Computed values

Bi1 In1 S2 Te1 (P2₁/m) / r2SCAN+rVV10 / 6s orbital population per Bi atom (occupied states) 2.0 / occupied Bi 6s band center relative to the valence band maximum -10.20 eV / 6p orbital population per Bi atom (occupied states) 2.3 / 5s orbital population per In atom (occupied states) 1.0 / occupied In 5s band center relative to the valence band maximum -5.99 eV / 5p orbital population per In atom (occupied states) 1.6
Ba1 La5 Zn4 (P4/mmm) / r2SCAN meta-GGA / ħω_p 2.86 eV / rms electron group velocity at EF 3.24 ×10⁵ m/s / figure of merit ρ0λ 22.8 ×10⁻¹⁶ Ω m² / minimum plasma frequency 1.48 eV / maximum plasma energy ħω_p 3.35 eV / product of bulk resistivity and mean free path (ρ0λ) along the optimal axis 17.6 ×10⁻¹⁶ Ω m²
As1 Cu1 Se2 (Pna2₁) / r2SCAN meta-GGA / electron effective mass 0.72 mₑ
Ca1 N2 Sn1 (R3̄m) / r2SCAN, at 300 K with vibrations / r2SCAN volume at 300 K including vibrational effects 13.22 Å³ per atom
fcc Ni (100)/tetragonal SnF₄ (001) interface / r2SCAN+rVV10 (remark: this method failed a lab check: work of separation) / work of separation per unit area 0.723 J m⁻²
Cu8Ga (I4/mmm) / r2SCAN meta-GGA / ρλ figure of merit along the worst transport axis 8.29 ×10⁻¹⁶ Ω m²
pyrite-type PtP₂ / r2SCAN meta-GGA / Poisson's ratio (Voigt–Reuss–Hill average) 0.218 / vL (polycrystal) 6.376 km s⁻¹ / shear sound speed (polycrystalline) 3.827 km s⁻¹ / θD^el 504.3 K
C2 F1 La2 (C2/c) / r2SCAN meta-GGA (remark: metallic, and in good metals electrons carry most of the heat) / B/G ratio 2.17 / longitudinal elastic wave velocity (vl) 4.15 km s⁻¹ / transverse acoustic velocity 2.21 km s⁻¹ / mean sound speed 2.47 km s⁻¹ / TD 275 K / κ_min 0.66 W m⁻¹ K⁻¹
SrCa14Mg (P4/mmm) / r2SCAN meta-GGA / Fermi-level DOS projected onto Sr 4d orbitals (per eV per Sr atom) 1.24 / Fermi-level DOS projected onto Ca 3d orbitals (per eV per Ca atom) 0.81
La2MgO4 (Cmce) / G0W0 from r2SCAN (with r2SCAN's spin-orbit coupling added) / calculated direct QP gap (G₀W₀+SOC) 5.66 eV / smallest vertical gap minus band gap by single-shot GW including spin-orbit effects 0.00 eV
Co₂CrGa Heusler alloy / r2SCAN meta-GGA / 3d orbital population per Co atom (occupied states) 7.9 / centre of gravity of the occupied Co 3d states with respect to the Fermi energy -1.81 eV / 3d orbital population per Cr atom (occupied states) 5.1 / centre of gravity of the occupied Cr 3d states with respect to the Fermi energy -1.89 eV / 4s orbital population per Ga atom (occupied states) 1.2 / centre of gravity of the occupied Ga 4s states with respect to the Fermi energy -7.57 eV
Mg1 Nb4 O12 V1 (P1) / r2SCAN+U / E_f -2.91 eV atom⁻¹
B2 Fe3 (P4/mbm) / r2SCAN meta-GGA / root-mean-square displacement of iron along the c axis at 298 K 0.055 angstrom / rms displacement of Fe perpendicular to c at 298 K 0.055 angstrom / root-mean-square displacement of boron along the c axis at 298 K 0.068 angstrom / rms displacement of B perpendicular to c at 298 K 0.064 angstrom
ordered Mg₀.₅Zn₀.₅Te (Pmn2₁), conduction electrons / HSE06 with spin–orbit coupling / 600 K Seebeck coefficient when doped to 1e+18 carriers per cubic centimeter -349 μV K⁻¹ / 600 K Seebeck coefficient when doped to 1e+19 carriers per cubic centimeter -167 μV K⁻¹ / 600 K Seebeck coefficient when doped to 1e+20 carriers per cubic centimeter -84 μV K⁻¹
Hf6RuAs2 (P-62m) / r2SCAN meta-GGA / DOS at EF with SOC 0.71 per eV per atom
ordered Ta₀.₅Nb₀.₅C (P6₃/mmc) / r2SCAN meta-GGA / mean atomic volume 11.7 Å³ per atom
Bi1 Cs1 Li6 O6 (R3̄m) / r2SCAN with spin–orbit coupling / valence-band spin splitting 0.00 meV / valence-band spin-splitting strength αv 0.00 eV Å / conduction-band spin splitting Δc 0.00 meV / linear spin-splitting coefficient of the conduction band 0.00 eV Å
Ca1 O1 S1 Zn1 (P6₃mc), missing O atom / r2SCAN with HSE06 band edges (remark: further charges may be stable) / (2+/1+) charge transition level above the VBM 1.40 eV / (2+/1+) charge transition level below the CBM 2.64 eV / (1+/0) charge transition level above the VBM 1.78 eV / donor ionization energy (1+/0) 2.26 eV
BeCdHgSe3 (Cm) / DFT-LDA / orientationally averaged effective hole mass (harmonic average) 0.116 mₑ
ScVGe (I4/mmm) / r2SCAN meta-GGA / ρλ figure of merit along the worst transport axis 64.6 ×10⁻¹⁶ Ω m²
B2 Co1 Mo2 (Immm) / HISS / calculated VBM–CBM gap 0.00 eV
hexagonal Ga₂S₃ (P6₁), Ni replacing Ga, site 6a at 0.02 0.36 0.66 / r2SCAN with HSE06 band edges / zero-phonon energy for electron capture at a centre of charge 0 2.07 eV / structural relaxation energy after a defect of charge 0 captures an electron 0.46 eV / mean phonon energy Eph for capture of an electron by the 0 charge state 30 meV / lower bound on the HR factor for electron capture at charge 0 15.3 / classical electron capture barrier for charge state 0 1.41 eV / luminescence band maximum for radiative capture of an electron by the defect with charge 0 1.61 eV
CrO3 (Pmc21) / r2SCAN+rVV10 / DOS effective mass md* of the conduction band 2.7 mₑ / electron effective density of states (Nc) at 300 K 1.1e+20 per cm³ / energy separation between the two lowest conduction bands 0.29 eV / effective mass (holes) 4.3 mₑ / effective hole mass for density of states calculations 6.1 mₑ / Nv at 300 K 3.8e+20 per cm³
Hf1 Mo1 O4 (I4₁/amd) / r2SCAN+U / energy above the ground-state hull 50 meV atom⁻¹ / density 8.98 g cm⁻³ / heat of formation with spin-orbit effects included -2.923 eV atom⁻¹